First-principles data

According to rSCAN, AlSb [F-43m] has a conventional cell volume (Z = 4) of 234.8 Å³.
At the SCAN level, tetragonal MgAuZn2 [I4/mmm, #139] shows a conventional cell volume of 120.5 Å³ and a number of formula units Z of 2.